Simulation summary

1. YAl3N4 [Cm]: r²SCAN hydrostatic pressure coefficient of the energy gap 23.9 meV/GPa, theoretical change in band gap per unit volumetric strain -4.02 eV, theoretical hydrostatic deformation potential of the lowest direct gap (dE/d ln V) -6.01 eV, bulk modulus −V(∂P/∂V) 168 GPa
2. BiZnO3 [P-1]: r²SCAN hydrostatic pressure coefficient of the energy gap -15.6 meV/GPa, theoretical change in band gap per unit volumetric strain 1.47 eV, theoretical hydrostatic deformation potential of the lowest direct gap (dE/d ln V) 0.85 eV, bulk modulus −V(∂P/∂V) 94.6 GPa